- InSiCN (P3m1): PET-OMat-S (machine-learned potential) cell volume (4 atoms) 51.49 Å³